Computed values

## MgCdSiS₄ (I4̄), (110) facet
r2SCAN+rVV10 results
surface ionization energy: 6.94 eV